Calculated properties

Fe2Mn2BSb2 (space group No. 87) by r2SCAN meta-GGA => unit cell volume 411.9 Å³, number of formula units Z 4
BiTeCl (space group No. 11) by r2SCAN+rVV10 => cell volume (Z = 2) 202.7 Å³
Sn2Ru3Nb2 (space group No. 160) by PET-OMAD-S (machine-learned potential) => unit-cell volume (hexagonal axes, Z = 3) 360.8 Å³
TaYO4 (space group No. 119) by r2SCAN meta-GGA => volume of the unit cell 176.9 Å³, number of formula units Z 2
LiTiO5P (space group No. 62) by r2SCAN meta-GGA => cell volume V 341.1 Å³, number of atoms in the cell 32
Mn2YAsN (space group No. 63) by r2SCAN meta-GGA => unit cell volume (20 atoms) 300.8 Å³
Sn6Ni7Hf4 (space group No. 229) by DFT (PBE) => unit cell volume (34 atoms) 583.8 Å³, volume per atom 17.17 Å³
alpha-NiS (space group P63/mmc) by DFT-LDA => conventional cell volume 49.60 Å³, number of formula units Z 2
C40 TaSi2 (space group No. 181) by MS0 => unit-cell volume 128.8 Å³, number of atoms in the cell 9, volume per atom 14.31 Å³
Al3BN4 (space group No. 160) by HSE06 hybrid DFT => unit cell volume (hexagonal axes, Z = 3) 222.8 Å³, volume per atom 9.284 Å³
RuTiScLaO6 (space group No. 146) by r2SCAN meta-GGA => unit cell volume (hexagonal axes) 368.8 Å³, number of atoms in the cell 30
K3Ba6Bi2SbO3 (space group C2/m) by MACE-MPA-0 (machine-learned potential) => unit-cell volume (Z = 2) 963.4 Å³, volume per atom 32.11 Å³
Sc3InO6 (space group R3) by r2SCAN meta-GGA => volume of the unit cell (hexagonal axes, 30 atoms) 358.5 Å³
PtSi5C5Sn (space group No. 156) by PET-OMat-S (machine-learned potential) => unit cell volume (12 atoms) 151.2 Å³
Ta4HfC4N (space group No. 87) by r2SCAN meta-GGA => unit cell volume 225.2 Å³, number of atoms in the cell 20
gray As (space group No. 166) by DFT (PBEsol) => unit cell volume (hexagonal axes, 6 atoms) 125.2 Å³, volume per atom 20.86 Å³